Task: estimate the r²SCAN+rVV10 result for Bi1 In1 Te3 [R3m].
Answer: net magnetic moment 0.0 μB/atom

Task: estimate the GGA-PBE result for NiAs-type ScTe (uniaxial [0001] strain of -1.2%).
Answer: density of states within about 0.2 eV of the Fermi level 0.796 states/eV per atom, mean Fermi velocity 3.319 10⁵ m/s, energy relative to the unstrained cell 0.434 meV/atom and uniaxial stress, positive in tension -0.503 GPa

Task: estimate the LDA result for Ac1 Ge1 Si1 Zn2 [I4mm].
Answer: density 7.93 g/cm³ and states at Fermi level 0.37 per eV per atom

Task: estimate the r²SCAN, from the optical spectrum result for Al18 Hf2 Th1 W2 [Fd3̄m].
Answer: plasma energy of the free electrons 1.86 eV